DFT results

With DFT-r2SCAN, we obtain for La4Rh2Zn5 in P2/m, no. 10 a V_zz(Rh) of 13.6 ×10²¹ V/m² and an EFG asymmetry parameter η at the Rh site of 0.93.
With DFT-r2SCAN, we obtain for Y2Ru2Al in Immm, no. 71 a V_zz(Y) of -8.07 ×10²¹ V/m², an EFG asymmetry parameter η at the Y site of 0.30, a V_zz(Ru) of -11.2 ×10²¹ V/m², an EFG asymmetry parameter η at the Ru site of 0.35, a magnitude of e²qQ/h at the Ru site of 125 MHz and a highest ν_NQR(Ru) of 36.7 MHz.
Calculations on ZnRhF6 in P-31c, no. 163 with DFT-r2SCAN yield a V_zz(F) of 18.2 ×10²¹ V/m² and an EFG asymmetry parameter η at the F site of 0.13.
With DFT-r2SCAN, we obtain for CoRh6Ga in C2/m, no. 12 a V_zz(Co) of 3.52 ×10²¹ V/m², an EFG asymmetry parameter η at the Co site of 0.06, a magnitude of e²qQ/h at the Co site of 35.8 MHz, a highest ν_NQR(Co) of 7.67 MHz, a V_zz(Ga) of -0.69 ×10²¹ V/m² and an EFG asymmetry parameter η at the Ga site of 0.54.
Calculations on Rb3FeS3 in P2_1/c, no. 14 with r²SCAN+rVV10 yield a V_zz(Fe) of 3.86 ×10²¹ V/m² and an EFG asymmetry parameter η at the Fe site of 0.41.
Calculations on TlZnSbSe3 in P2_1/m, no. 11 with r²SCAN+rVV10 yield a V_zz(Sb) of -7.99 ×10²¹ V/m², an EFG asymmetry parameter η at the Sb site of 0.09, a magnitude of e²qQ/h at the Sb site of 105 MHz and a highest ν_NQR(Sb) of 31.4 MHz.
Calculations on alpha-FeC2O4·2H2O with r²SCAN+U+rVV10 yield a V_zz(Fe) of 17.4 ×10²¹ V/m², an EFG asymmetry parameter η at the Fe site of 0.22, a V_zz(C) of 3.67 ×10²¹ V/m² and an EFG asymmetry parameter η at the C site of 0.27.
With DFT-r2SCAN, we obtain for Ag2PdCl6 in Pnnm, no. 58 a V_zz(Ag) of 2.07 ×10²¹ V/m² and an EFG asymmetry parameter η at the Ag site of 0.55.
With r²SCAN+rVV10, we obtain for LiGe3SbTe5 in R3m, no. 160 a V_zz(Li) of 0.006 ×10²¹ V/m², an EFG asymmetry parameter η at the Li site of 0.00, a magnitude of e²qQ/h at the Li site of 0.0059 MHz, a highest ν_NQR(Li) of 0.003 MHz, a V_zz(Sb) of 3.25 ×10²¹ V/m² and an EFG asymmetry parameter η at the Sb site of 0.00.
With r²SCAN+U, we obtain for CoCr(BO3)2 in R-3, no. 148 a V_zz(O) of -9.88 ×10²¹ V/m², an EFG asymmetry parameter η at the O site of 0.27, a magnitude of e²qQ/h at the O site of 6.12 MHz and a highest ν_NQR(O) of 1.81 MHz.
With DFT-r2SCAN, we obtain for CaYCo4Ge4 in P4/mmm, no. 123 a V_zz(Ca) of -1.29 ×10²¹ V/m², an EFG asymmetry parameter η at the Ca site of 0.00, a magnitude of e²qQ/h at the Ca site of 1.28 MHz, a highest ν_NQR(Ca) of 0.274 MHz, a V_zz(Y) of -2.40 ×10²¹ V/m² and an EFG asymmetry parameter η at the Y site of 0.00.
Calculations on Rb4Y3PuSe8 in R-3m with r²SCAN+rVV10 yield a V_zz(Y) of 1.52 ×10²¹ V/m² and an EFG asymmetry parameter η at the Y site of 0.12.
With DFT-r2SCAN, we obtain for CaMg11Ag in C2/m, no. 12 a V_zz(Ca) of 0.34 ×10²¹ V/m², an EFG asymmetry parameter η at the Ca site of 0.77, a magnitude of e²qQ/h at the Ca site of 0.332 MHz, a highest ν_NQR(Ca) of 0.067 MHz, a V_zz(Ag) of -0.81 ×10²¹ V/m² and an EFG asymmetry parameter η at the Ag site of 0.53.
With r²SCAN+U, we obtain for K2MnV4O12 in P2_1/c, no. 14 a V_zz(K) of 0.75 ×10²¹ V/m², an EFG asymmetry parameter η at the K site of 0.52, a magnitude of e²qQ/h at the K site of 1.09 MHz, a highest ν_NQR(K) of 0.571 MHz, a V_zz(Mn) of -0.69 ×10²¹ V/m² and an EFG asymmetry parameter η at the Mn site of 0.94.
Calculations on CsMgCl3·6H2O in C2/c, no. 15 with DFT-r2SCAN yield a V_zz(Cs) of 1.22 ×10²¹ V/m², an EFG asymmetry parameter η at the Cs site of 0.48, a magnitude of e²qQ/h at the Cs site of 0.101 MHz, a highest ν_NQR(Cs) of 0.021 MHz, a V_zz(Mg) of 0.34 ×10²¹ V/m² and an EFG asymmetry parameter η at the Mg site of 0.78.
With r²SCAN+rVV10, we obtain for Hg3Te2Br2 in I2_13, no. 199 a V_zz(Te) of -12.9 ×10²¹ V/m², an EFG asymmetry parameter η at the Te site of 0.00, a V_zz(Br) of -7.71 ×10²¹ V/m², an EFG asymmetry parameter η at the Br site of 0.00, a magnitude of e²qQ/h at the Br site of 57.5 MHz and a highest ν_NQR(Br) of 28.8 MHz.